DFT results

r²SCAN gives Al4Ni15Mn in P4/mmm, #123 a volume of the conventional unit cell of 220.2 Å³ and a number of formula units Z of 1.
MACE-MPA-0 (machine-learned potential) gives PbZn4S3Te2 in I4/mmm a unit-cell volume (Z = 2) of 459.9 Å³ and a volume per atom of 23.00 Å³.
PBE predicts that Ta3NbC2N2 in P3m1 has a unit cell volume (8 atoms) of 109.3 Å³.
SCAN gives 211 MAX phase AlTa2C a unit cell volume of 112.6 Å³ and a number of formula units Z of 2.
r²SCAN predicts that Al8LaSc3 in P3m1, #156 has a unit cell volume of 230.3 Å³, a number of formula units Z of 1 and a volume per atom of 19.19 Å³.
PBE predicts that CsCl-type ZnY has a conventional cell volume of 44.95 Å³, a number of formula units Z of 1 and a volume per atom of 22.48 Å³.
r2SCAN+D4 predicts that SbCl4F in I-4, #82 has a unit cell volume (Z = 8) of 1303 Å³.
PBE predicts that K2S3 in Cmc21 has a unit-cell volume of 564.3 Å³ and a number of atoms in the cell of 20.
PBEsol gives NaH2As3O9 in P-1, #2 a volume of the unit cell of 351.5 Å³, a number of formula units Z of 2 and a volume per atom of 11.72 Å³.
r²SCAN gives NiTiAs in P63mc, #186 a conventional cell volume of 83.70 Å³ and a number of atoms in the cell of 6.
r²SCAN predicts that BiIn3Te4 in I4/mmm, #139 has a cell volume V (Z = 2) of 506.9 Å³.
r²SCAN gives V21C20H in C2/m a cell volume (Z = 2) of 747.6 Å³.
r²SCAN gives GaLaSe2 in Pmn21, #31 a cell volume (8 atoms) of 200.3 Å³.
MACE-MPA-0 (machine-learned potential) gives ZrTaC2 in P4/mmm a conventional cell volume (Z = 1) of 48.20 Å³.
PET-OMat-S (machine-learned potential) predicts that RuIr in I41/amd, #141 has a conventional cell volume (Z = 4) of 113.0 Å³.
PET-MAD-S 1.6 (machine-learned potential) gives BaSbTe2F in P4/mmm, #123 a volume of the unit cell of 156.9 Å³ and a number of atoms in the cell of 5.
PBEsol gives Cd4CuAuLi2 in R3m, #160 a cell volume (hexagonal axes, Z = 3) of 403.9 Å³ and a volume per atom of 16.83 Å³.
rigid-ion Morse (force field) predicts that Ba4SiGe3O12 in P1, #1 has a conventional cell volume of 346.9 Å³ and a number of atoms in the cell of 20.
OFR2 gives PtRu5W2 in Amm2, #38 a unit-cell volume (Z = 2) of 225.3 Å³.
r²SCAN gives InPt2Ca in Pmma, #51 a volume of the conventional unit cell (Z = 2) of 169.1 Å³ and a volume per atom of 21.14 Å³.
PET-OMAD-S (machine-learned potential) gives HgMg4S2Se3 in R3m, #160 a unit cell volume (hexagonal axes) of 755.5 Å³, a number of atoms in the cell of 30 and a volume per atom of 25.18 Å³.
r2SCAN+rVV10 gives Zr5P2Se4 in R-3m a unit cell volume (hexagonal axes) of 686.7 Å³ and a number of formula units Z of 3.
PBEsol gives B1 barium monotelluride a unit cell volume (8 atoms) of 335.5 Å³.
r²SCAN predicts that ScNbO4 in Pnc2 has a cell volume V of 140.2 Å³ and a number of formula units Z of 2.